G0W0 from r²SCAN (with r²SCAN's spin-orbit coupling added) run on Sr3Ga3Ge2TaO14 in P321, no. 150 finished: computed minimum direct band gap (G0W0+SOC) = 6.17 eV, computed difference between the direct and fundamental band gaps (G0W0+SOC) = 0.05 eV